DFT results

Calculations on a native Te interstitial (Te(i)) in Cd7HgTe8 (No. 216) with r²SCAN+rVV10 with HSE06 band edges yield a zero-phonon line for electron capture in charge state +1 of 0.97 eV, a structural relaxation energy after a defect of charge +1 captures an electron of 0.15 eV, an average vibrational quantum for electron capture by a centre of charge +1 of 14 meV, a lower bound on the Huang–Rhys factor S for electron capture in charge state +1 of 11.4, a classical electron capture barrier ΔEb (initial charge +1) of 1.08 eV and a peak photon energy emitted if electron capture by the +1 charge state is radiative of 0.82 eV.